DFT results

Q: What does r²SCAN with HSE06 band edges give for Cr_As in As2O5 in No. 92 (site 4a at 0.72 0.72 0)?
A: The emission bandwidth at 300 K for hole capture by a center of charge 0 is 0.69 eV.

Task: estimate the r²SCAN with HSE06 band edges result for Ti_Ta in ferroelectric LiTaO3.
Answer: free-to-bound emission linewidth at 300 K (electron capture in charge state 0) 0.71 eV

Q: What does r²SCAN with HSE06 band edges give for N_O in LiNbO3-type ZnTiO3 in No. 161?
A: The free-to-bound emission linewidth at 300 K (electron capture in charge state 0) is 0.64 eV.

Q: What does r²SCAN+rVV10 with HSE06 band edges give for Sb on Sn's site in SnB2O3F2 in P31m (remark: further charges may be stable)?
A: The emission bandwidth at 300 K for hole capture by a center of charge 0 is 0.80 eV.

Task: estimate the r²SCAN+rVV10 with HSE06 band edges result for Se vacancy in Zn2SnSe4 in I-4.
Answer: free-to-bound emission linewidth at 300 K (electron capture in charge state +1) 0.40 eV

Q: What does r²SCAN with HSE06 band edges give for V_O in Sr2Zr3O8 in No. 12 (site 4i at 0.4 0 0.55) (remark: further charges may be stable)?
A: The emission bandwidth at 300 K for hole capture by a center of charge +1 is 0.65 eV.

Task: estimate the r²SCAN+rVV10 with HSE06 band edges result for K_Ba in rock-salt BaSe in No. 225 (remark: further charges may be stable).
Answer: free-to-bound emission linewidth at 300 K (electron capture in charge state 0) 0.31 eV

Task: estimate the r²SCAN with HSE06 band edges result for Cl_O in PX-phase PbTiO3 (site 8h at 0.26 0.55 0).
Answer: emission bandwidth at 300 K for hole capture by a center of charge 0 0.59 eV

Task: estimate the r²SCAN with HSE06 band edges result for S_Si in La3AgSiS7 in No. 173.
Answer: emission bandwidth at 300 K for hole capture by a center of charge -1 0.49 eV

Q: What does r²SCAN with HSE06 band edges give for Br_S in marcasite FeS2 in No. 58?
A: The emission bandwidth at 300 K for hole capture by a center of charge 0 is 0.25 eV.

Q: What does r²SCAN with HSE06 band edges give for Si on V's site in SrV2O6 in C2/m (remark: The perfect crystal gains by a distortion that a defect or a carrier set off in another calculation, so it is probably unstable at 0 K, and these numbers are for the undistorted form)?
A: The free-to-bound emission linewidth at 300 K (electron capture in charge state 0) is 0.63 eV.

Task: estimate the r²SCAN with HSE06 band edges result for H_i in β-AgVO3 in No. 8.
Answer: emission bandwidth at 300 K for hole capture by a center of charge 0 0.51 eV

Task: estimate the r²SCAN+rVV10 with HSE06 band edges result for Cd on Te's site in wurtzite CdTe in P63mc.
Answer: emission bandwidth at 300 K for hole capture by a center of charge +1 0.34 eV

Q: What does r²SCAN with HSE06 band edges give for Cl_O in HoAsO4 in No. 141?
A: The emission bandwidth at 300 K for hole capture by a center of charge -1 is 0.72 eV.

Task: estimate the r²SCAN+rVV10 with HSE06 band edges result for V_Ge in Cu2CdGeTe2Se2 in No. 5 (remark: further charges may be stable).
Answer: emission bandwidth at 300 K for hole capture by a center of charge +1 0.21 eV

Task: estimate the DD-RSH-CAM result for Nb on Ti's site in Ba2TiO4 in P21/c.
Answer: emission bandwidth at 300 K for hole capture by a center of charge 0 0.84 eV

Q: What does r²SCAN with HSE06 band edges give for V on Zn's site in Zn4V2O9 in P21 (site 2a at 0.28 0.7 0.39)?
A: The free-to-bound emission linewidth at 300 K (electron capture in charge state +3) is 0.56 eV.

Q: What does r²SCAN with HSE06 band edges give for V_O in scheelite-type CaSeO4 (remark: further charges may be stable)?
A: The free-to-bound emission linewidth at 300 K (electron capture in charge state +2) is 1.01 eV.

Q: What does r²SCAN with HSE06 band edges give for Mn_Li in LiCuO in No. 139?
A: The emission bandwidth at 300 K for hole capture by a center of charge 0 is 0.28 eV.

Task: estimate the r²SCAN with HSE06 band edges result for O vacancy in Li3NbO4 in I-43m (site 24g at 0.12 0.12 0.64) (remark: further charges may be stable).
Answer: emission bandwidth at 300 K for hole capture by a center of charge +1 0.73 eV

Task: estimate the r²SCAN+rVV10 with HSE06 band edges result for V_Se in TlDySe2 in No. 166 (remark: further charges may be stable).
Answer: free-to-bound emission linewidth at 300 K (electron capture in charge state +1) 0.31 eV

Q: What does r²SCAN+rVV10 with HSE06 band edges give for O_i in PdSeO3 in No. 11 (remark: further charges may be stable)?
A: The free-to-bound emission linewidth at 300 K (electron capture in charge state -1) is 0.41 eV.

Q: What does r²SCAN with HSE06 band edges give for Be_Si in Na2BeSiO4 in No. 14 (remark: further charges may be stable)?
A: The emission bandwidth at 300 K for hole capture by a center of charge -2 is 0.69 eV.

Task: estimate the r²SCAN with HSE06 band edges result for V_Si in 4H-SiC (site 2a at 0 0 0).
Answer: free-to-bound emission linewidth at 300 K (electron capture in charge state +2) 0.44 eV

Task: estimate the r²SCAN with HSE06 band edges result for H_i in ZnGaAlO4 in No. 74.
Answer: emission bandwidth at 300 K for hole capture by a center of charge -1 0.68 eV

Task: estimate the r²SCAN+rVV10 with HSE06 band edges result for Nb_Hf in Ba2HfSe2S2 in No. 139 (remark: further charges may be stable).
Answer: emission bandwidth at 300 K for hole capture by a center of charge 0 0.29 eV

Task: estimate the r²SCAN with HSE06 band edges result for V_Lu in NaLuS2 in No. 166 (remark: further charges may be stable).
Answer: free-to-bound emission linewidth at 300 K (electron capture in charge state -2) 0.43 eV

Task: estimate the r²SCAN with HSE06 band edges result for Fe_Ga in ordered Ga0.25Al0.75N in No. 215.
Answer: free-to-bound emission linewidth at 300 K (electron capture in charge state +1) 0.54 eV

Q: What does r²SCAN with HSE06 band edges give for V_Ge in ZnBeGe2N4 in No. 82 (site 2d at 0 0.5 0.75) (remark: further charges may be stable)?
A: The free-to-bound emission linewidth at 300 K (electron capture in charge state +1) is 0.63 eV.

Task: estimate the r²SCAN with HSE06 band edges result for V_Mg in SrMg2S3 in No. 164 (remark: further charges may be stable).
Answer: free-to-bound emission linewidth at 300 K (electron capture in charge state +2) 0.69 eV

Q: What does HSE06 give for O_i in alpha-Ga2O3?
A: The free-to-bound emission linewidth at 300 K (electron capture in charge state +1) is 0.91 eV.

Q: What does r²SCAN with HSE06 band edges give for N on O's site in TiSn9O20 in C2/m (site 4i at 0.06 0 0.25) (remark: further charges may be stable)?
A: The emission bandwidth at 300 K for hole capture by a center of charge -1 is 0.66 eV.